With r2SCAN shifted to the HSE06 gap, we obtain for monoclinic NaTlBe<sub>2</sub>F<sub>6</sub> (No. 15) a refractive index for 589 nm light polarised at an angle of 6° to the a-axis of 1.54, a RI at 589 nm (along b) of 1.54 and a refractive index approximately perpendicular to (001) at a wavelength of 589 nm of 1.55.